First-principles data

MACE-MPA-0 (machine-learned potential) predicts that γ-Nb₄N₃ has a cell volume (14 atoms) of 168.8 Å³ and a volume per atom of 12.05 Å³. r2SCAN meta-GGA gives MnCdV₂O₇ [No. 5] a cell volume of 290.8 Å³ and a number of atoms in the cell of 22. SevenNet-l3i5 (machine-learned potential) predicts that Mg₂CdZnSe₄ [No. 160] has a cell volume (hexagonal axes) of 646.1 Å³, a number of formula units Z of 3 and a volume per atom of 26.92 Å³. DFT (PBEsol) predicts that LiVTe₂ [No. 156] has a cell volume of 168.9 Å³ and a number of formula units Z of 2. r2SCAN meta-GGA predicts that Cd3(BO3)2 [P-1] has a cell volume (Z = 2) of 269.1 Å³. optB88-vdW gives AgNi₂Al [No. 216] a cell volume of 210.6 Å³, a number of atoms in the cell of 16 and a volume per atom of 13.16 Å³. HSEsol predicts that Ca2AsI [R-3m] has a cell volume (hexagonal axes, Z = 3) of 361.8 Å³. r2SCAN meta-GGA gives Zn₃Al₆SiP₄Se₈ [No. 82] a cell volume (Z = 2) of 983.4 Å³. r2SCAN+rVV10 gives Tl2PdI4Br2 [C2/m] a cell volume (18 atoms) of 602.1 Å³. r2SCAN meta-GGA predicts that YCr₂Si₂ [No. 139] has a cell volume of 169.8 Å³ and a number of formula units Z of 2. DFT (PBE) predicts that cubic Na₃SbS₄ has a cell volume of 383.9 Å³ and a number of formula units Z of 2. PET-OMAD-S (machine-learned potential) gives Hf₃SiO₈ [No. 47] a cell volume (12 atoms) of 119.3 Å³. DFT-LDA gives Cu₂HgGeTe₂SSe [No. 8] a cell volume of 378.3 Å³ and a number of formula units Z of 2. DFT (PBE) gives CoFeB2 [Amm2] a cell volume (Z = 2) of 62.96 Å³. r2SCAN meta-GGA gives Sr3CdFe4O12 [I4/mmm] a cell volume (80 atoms) of 886.4 Å³ and a volume per atom of 11.08 Å³. DFT-LDA predicts that Rb₂TeCl₆ [No. 225] has a cell volume of 958.0 Å³ and a number of atoms in the cell of 36. MACE-MPA-0 (machine-learned potential) gives Hf10Ga6N [P-31m] a cell volume of 307.5 Å³ and a number of atoms in the cell of 17. rVV10 gives C₇H₈O₂Te [No. 2] a cell volume (36 atoms) of 380.6 Å³. r2SCAN meta-GGA predicts that ThFeB₄ [No. 65] has a cell volume of 256.5 Å³ and a number of atoms in the cell of 24. r2SCAN meta-GGA predicts that AuGa₂ [No. 225] has a cell volume of 226.9 Å³ and a number of atoms in the cell of 12. DFT (PBEsol) gives CsCl-type RbBr [No. 221] a cell volume of 67.75 Å³ and a number of formula units Z of 1. r2SCAN meta-GGA gives Mn₄B₄H [No. 25] a cell volume (9 atoms) of 70.02 Å³. r2SCAN meta-GGA predicts that PaNS [P4/nmm] has a cell volume of 98.34 Å³ and a number of formula units Z of 2. r2SCAN meta-GGA predicts that Sr₂Pt₄Ga₃P [No. 115] has a cell volume of 193.4 Å³, a number of atoms in the cell of 10 and a volume per atom of 19.34 Å³. DFT (PBEsol) gives Cd₇HgSeTe₇ [No. 25] a cell volume of 537.1 Å³ and a number of formula units Z of 1. SevenNet-l3i5 (machine-learned potential) predicts that CrHfN₂ [No. 141] has a cell volume of 167.1 Å³ and a number of formula units Z of 4. r2SCAN meta-GGA gives InRuF₆ [No. 148] a cell volume (hexagonal axes) of 322.1 Å³ and a number of atoms in the cell of 24. DFT (PBEsol) predicts that NbWRh2Ni4 [Cmmm] has a cell volume of 201.3 Å³ and a number of atoms in the cell of 16. DFT (PBE) gives HfZr3Ni7Ge6 [R-3m] a cell volume (hexagonal axes, Z = 3) of 751.3 Å³ and a volume per atom of 14.73 Å³. PBE0 predicts that NaPbLuF6 [P3] has a cell volume (9 atoms) of 120.1 Å³ and a volume per atom of 13.35 Å³. vdW-DF3-opt2 predicts that rutile CoF₂ has a cell volume of 69.48 Å³, a number of formula units Z of 2 and a volume per atom of 11.58 Å³. HSE06 hybrid DFT predicts that K₂LuScS₄ [No. 13] has a cell volume of 383.7 Å³ and a number of atoms in the cell of 16.